Computed values

monoclinic Rb<sub>2</sub>TlInBr<sub>4</sub> [P2/m]; MACE-MPA-0 (machine-learned potential); enthalpy of formation -1.39 eV atom⁻¹
monoclinic Ca<sub>6</sub>Si<sub>2</sub>NH [P2<sub>1</sub>/c]; r²SCAN; electron effective mass m<sub>n</sub>* (density of states) 0.47 m_e; effective conduction band density of states (300 K) 8.1e+18 cm⁻³; ΔE to next CB 0.00 eV; effective mass of a hole (m*<sub>h</sub>) 0.65 m_e; m<sub>dh</sub>* 1.6 m_e; 300 K effective density of valence-band states N<sub>V</sub> 5.1e+19 cm⁻³
scheelite strontium tungstate, electron transport; HSE06 with spin–orbit coupling; thermoelectric power (TEP) at room temperature with doping of 1e+18 per cubic centimetre -661 uV/K; thermoelectric power (TEP) at room temperature with doping of 1e+19 per cubic centimetre -463 uV/K; thermoelectric power (TEP) at room temperature with doping of 1e+20 per cubic centimetre -270 uV/K; thermoelectric power (TEP) at room temperature with doping of 1e+21 per cubic centimetre -116 uV/K
Ni2In-type MnCoSi; r²SCAN; R(450 nm) 47 %; R(550 nm) 56 %; R(633 nm) 57 %; R(650 nm) 58 %
TaCrGe [P-62m], (20-21) surface; r²SCAN; γ<sub>surf</sub> 2.00 J/m^2
wurtzite GaN [P63mc], As on N's site next to Be on Ga's site; r²SCAN (remark: As_N–Be_Ga can rearrange into a lower defect); (2+/+) defect level above the top of the valence band -0.28 eV; (+/0) defect level above the top of the valence band 0.18 eV; (0/−) defect level above the top of the valence band 0.93 eV
PbCr2O6 [P-31m]; SevenNet-l3i5 (machine-learned potential) (remark: doubtful: it relaxed to a cell whose proportions differ from the given one's by over 8%); lowest q = 0 optical phonon frequency ν<sub>opt</sub> (minus sign if imaginary) -78.67 cm⁻¹
tetragonal ZrPt<sub>6</sub>Cu [P4/mmm], at 16 GPa; DFT-LDA; density of states N(E) averaged over approximately E<sub>F</sub> ± 0.2 eV 0.804 states/eV per atom